First-principles data

We ran dielectric-dependent PBE0 on the amorphous Ta₀.₆Nb₀.₄O₁.₅₂N₀.₆₅/GaN interface (remark: a learned potential made the glass) and found that its computed energy gap of the insulator is 3.501 eV.

We ran dielectric-dependent PBE0 on the amorphous Sc₂O₃/InSb interface (remark: a learned potential made the glass; this method failed its lab check) and found that its computed energy gap of the insulator is 5.777 eV.